Within DFT-PBEsol, the point defect Vac_{I}⁰ in LiNi₂IO₆ [No. 146] (40 atoms per supercell) is found to have an average outward breathing displacement of the defect's nearest neighbours of 0.151 Å and a maximum atomic displacement in the host lattice of 1.503 Å.
TlAg2(CO3)2 [P-1] was studied in hybrid DFT (HSE06), where its max. abs. magnetic moment per Ag atom (within atomic spheres) equals 0.18 μ_B and its max. abs. magnetic moment per O atom (within atomic spheres) equals 0.12 μ_B.
Experimentally, NbO2F (cubic, Pm-3m) has a density of 4 g/cm³ (298 K). Within r2SCAN+U+rVV10, NbO₂F [No. 9] (spin polarization neglected) is found to have a D_calc of 4.31 g/cc.
Within DFT (r2SCAN), Fe₂Co₃Al [No. 65] is found to have an atomic volume of 11.4 A^3/atom.